Q: What does DFT-r2SCAN give for trigonal PbGeSi (P-3m1) (remark: doubtful)?
A: The electronic density of states near the Fermi level (within about 0.2 eV) is 0.476 states/eV per atom.

Task: estimate the DFT-r2SCAN result for a (10-10)-oriented hexagonal Hf2TiAl3 surface (P63/mmc) (4.6 Å slab).
Answer: electronic density of states near the Fermi level (within about 0.2 eV) 1.100 states/eV per atom